r2SCAN meta-GGA run on Al3In2As2Sb3 [R3m], on the lattice of In2Ga3As2Sb3 finished: lowest optical phonon at the zone centre (negative if imaginary) = 32.41 cm⁻¹
r2SCAN meta-GGA run on beta-MnNi, -1.6% uniaxial strain along [110] finished: lowest optical phonon at the zone centre (negative if imaginary) = 257.3 cm⁻¹
MACE-MPA-0 (machine-learned potential) run on SnNi2MnSc2 [P-3m1] finished: lowest optical phonon at the zone centre (negative if imaginary) = 88.50 cm⁻¹
HSE06 hybrid DFT run on AlInBAs3 [P3m1] finished: lowest optical phonon at the zone centre (negative if imaginary) = 49.96 cm⁻¹
r2SCAN meta-GGA run on ZnCd3Mg2S6 [P-4m2] finished: lowest optical phonon at the zone centre (negative if imaginary) = 41.52 cm⁻¹, mean lattice thermal conductivity at 300 K = 9.957 W/(m K), lattice thermal conductivity across the c axis at 300 K = 11.17 W/(m K), lattice thermal conductivity along the c axis at 300 K = 7.524 W/(m K), mean lattice thermal conductivity at 300 K with a single isotope of each element = 10.32 W/(m K)
DFT (PBEsol) run on MgCd2S3 [P-3m1], +4.5% biaxial strain in the (0001) plane finished: lowest optical phonon at the zone centre (negative if imaginary) = 63.37 cm⁻¹, mean electronic relative permittivity = 8.087, long-wavelength refractive index (mean over directions) = 2.844
DFT (PBEsol) run on ScGe2 (scandium digermanide) [Cmcm] finished: lowest optical phonon at the zone centre (negative if imaginary) = 87.54 cm⁻¹
DFT (PBEsol) run on Ba2YNbO6 (barium yttrium niobate) [Fm-3m], +2.4% biaxial strain in the (001) plane, other dimensions held finished: lowest optical phonon at the zone centre (negative if imaginary) = -88.64 cm⁻¹